Computed values

formula & space group & theory & result \\
\hline
orthorhombic Ca₁₂MgCu₅ & #71 & r²SCAN & average volume of calcium atoms by Bader partitioning 21.2 Å^3; average volume of magnesium atoms by Bader partitioning 69.2 Å^3; average volume of copper atoms by Bader partitioning 42.3 Å^3 \\
rhombohedral K₂SrHgCl₆ & #146 & r²SCAN+rVV10 & average volume of potassium atoms by Bader partitioning 22.3 Å^3; average volume of strontium atoms by Bader partitioning 18.6 Å^3; average volume of mercury atoms by Bader partitioning 19.8 Å^3; average volume of chlorine atoms by Bader partitioning 35.4 Å^3 \\
monoclinic Sr₂Ca₃Ag₂ & #12 & r²SCAN & average volume of strontium atoms by Bader partitioning 28.2 Å^3; average volume of calcium atoms by Bader partitioning 28.1 Å^3; average volume of silver atoms by Bader partitioning 57.0 Å^3 \\
monoclinic Ba₂VBr₆ & #14 & r²SCAN+U+rVV10 & average volume of barium atoms by Bader partitioning 26.8 Å^3; average volume of vanadium atoms by Bader partitioning 12.2 Å^3; average volume of bromine atoms by Bader partitioning 36.3 Å^3 \\
MnCo2PtN & P4/mmm & r²SCAN & average volume of manganese atoms by Bader partitioning 9.1 Å^3; average volume of cobalt atoms by Bader partitioning 9.7 Å^3; average volume of platinum atoms by Bader partitioning 20.0 Å^3; average volume of nitrogen atoms by Bader partitioning 8.4 Å^3 \\
monoclinic TiP₃O₉ (titanium metaphosphate) & #9 & r²SCAN+U & average volume of titanium atoms by Bader partitioning 8.2 Å^3; average volume of phosphorus atoms by Bader partitioning 2.8 Å^3; average volume of oxygen atoms by Bader partitioning 16.4 Å^3 \\
monoclinic BaBi & #12 & r²SCAN+rVV10 & average volume of barium atoms by Bader partitioning 31.1 Å^3; average volume of bismuth atoms by Bader partitioning 52.0 Å^3 \\
LaAgSn2 & Cmcm & r²SCAN & average volume of lanthanum atoms by Bader partitioning 25.8 Å^3; average volume of silver atoms by Bader partitioning 22.9 Å^3; average volume of tin atoms by Bader partitioning 29.1 Å^3 \\
Sr2Pd3Zn & P63/mmc & r²SCAN & average volume of strontium atoms by Bader partitioning 18.2 Å^3; average volume of palladium atoms by Bader partitioning 23.2 Å^3; average volume of zinc atoms by Bader partitioning 16.8 Å^3 \\
monoclinic Au₈Zn₂Sn & #12 & r²SCAN & average volume of gold atoms by Bader partitioning 19.2 Å^3; average volume of zinc atoms by Bader partitioning 11.0 Å^3; average volume of tin atoms by Bader partitioning 17.6 Å^3 \\
Ca2Mn(AsO4)2·2H2O & P21/c & r²SCAN+U & average volume of calcium atoms by Bader partitioning 11.9 Å^3; average volume of manganese atoms by Bader partitioning 10.1 Å^3; average volume of hydrogen atoms by Bader partitioning 1.4 Å^3; average volume of arsenic atoms by Bader partitioning 7.8 Å^3; average volume of oxygen atoms by Bader partitioning 15.1 Å^3 \\
tetragonal Ca₃Zn(SeO₃)₄ & #88 & r²SCAN & average volume of calcium atoms by Bader partitioning 12.1 Å^3; average volume of zinc atoms by Bader partitioning 11.5 Å^3; average volume of selenium atoms by Bader partitioning 18.1 Å^3; average volume of oxygen atoms by Bader partitioning 16.5 Å^3 \\
rhombohedral Mg₄AgZn₃ & #166 & r²SCAN & average volume of magnesium atoms by Bader partitioning 6.3 Å^3; average volume of silver atoms by Bader partitioning 31.1 Å^3; average volume of zinc atoms by Bader partitioning 27.8 Å^3 \\
cubic Sc₁₂MgFe₆ & #204 & r²SCAN & average volume of scandium atoms by Bader partitioning 15.6 Å^3; average volume of magnesium atoms by Bader partitioning 36.4 Å^3; average volume of iron atoms by Bader partitioning 26.5 Å^3 \\
tetragonal CaAgZnGa₂ & #119 & r²SCAN & average volume of calcium atoms by Bader partitioning 14.7 Å^3; average volume of silver atoms by Bader partitioning 22.7 Å^3; average volume of zinc atoms by Bader partitioning 18.2 Å^3; average volume of gallium atoms by Bader partitioning 21.4 Å^3 \\
Fr3H2F & Immm & r²SCAN+rVV10 & average volume of francium atoms by Bader partitioning 43.7 Å^3; average volume of hydrogen atoms by Bader partitioning 18.1 Å^3; average volume of fluorine atoms by Bader partitioning 18.2 Å^3 \\